Calculated properties

With r2SCAN with spin–orbit coupling, we obtain for rhombohedral Cs2HfO12Te3 (R-3m, no. 166) a SOC-corrected r2SCAN band gap of 2.35 eV.